[r2SCAN+rVV10] BaSr2As2 [P-3m1] (remark: without LO-TO splitting): highest optical phonon frequency at Γ = 161 cm-1
[DFT-r2SCAN] Y4LuP5 [I4/m], +1% biaxial strain in the (001) plane: a = 9.026 Å, unit-cell edge length c = 5.636 Å, ρ = 4.958 g/cm^3, average nearest-neighbor distance = 2.818 Å, min. P–1NN distance = 2.818 Å, maximum distance from P to its first-shell neighbors = 2.880 Å
[DFT-r2SCAN] Ni2NbGa [P63/mmc]: volume-specific absorption cross-section σ_abs/V of a small sphere in H₂O (400–700 nm) = 8.2 μm²/μm³, volume-specific absorption cross-section σ_abs/V of a small sphere in H₂O (700–1350 nm) = 3.2 μm²/μm³
[HISS] ScPt2Zn [I4/mmm], -2.25% uniaxial strain along [100]: electronic DOS in a window of about ±0.2 eV centered on the Fermi energy = 0.226 states/eV per atom, avg. Fermi velocity v_F = 9.518 10⁵ m/s, strain energy per atom = 3.622 meV per atom, uniaxial normal stress (compression negative) = -3.208 GPa